Computed values

Compound  Symmetry  Theory  Result
Ru3Co3Y2B4  P2/m  r2SCAN with spin–orbit coupling  spin magnetization μ₀M 0.08 T
Al2NbTi  Fm-3m  PET-OMAD-S (machine-learned potential)  lowest optical phonon frequency at Γ (imaginary shown as negative) 170.8 cm^-1